Be2C [Fm-3m] | r2SCAN | bulk elastic modulus: 207 GPa
NaCl-type TiB | LDA | bulk elastic modulus: 196 GPa